orthorhombic AlRb2CsSb2 (space group Ibam) / r2SCAN+rVV10 / conduction-band density-of-states effective mass 0.21 m_e / effective DOS N_c (T = 300 K) 2.4e+18 cm⁻³ / spacing of the two lowest CBs 0.84 eV / hole effective mass m_p* 0.86 m_e / hole density-of-states effective mass 1.3 m_e / VB effective density of states at room temperature 3.6e+19 cm⁻³
triclinic LaB2O4Cl (space group P-1) / r2SCAN / conduction-band density-of-states effective mass 44 m_e / effective DOS N_c (T = 300 K) 7.3e+21 cm⁻³ / spacing of the two lowest CBs 0.00 eV / hole effective mass m_p* 2.6 m_e / hole density-of-states effective mass 6.3 m_e / VB effective density of states at room temperature 4e+20 cm⁻³
monoclinic Ca3Ge2P4 (space group P21/c) / r2SCAN / conduction-band density-of-states effective mass 1.2 m_e / effective DOS N_c (T = 300 K) 3.5e+19 cm⁻³ / spacing of the two lowest CBs 0.00 eV / hole effective mass m_p* 0.68 m_e / hole density-of-states effective mass 0.73 m_e / VB effective density of states at room temperature 1.6e+19 cm⁻³
triclinic CsAsBrF3 (space group P-1) / r2SCAN / conduction-band density-of-states effective mass 9.0 m_e / effective DOS N_c (T = 300 K) 6.7e+20 cm⁻³ / spacing of the two lowest CBs 0.01 eV / hole effective mass m_p* 8.0 m_e / hole density-of-states effective mass 11 m_e / VB effective density of states at room temperature 9e+20 cm⁻³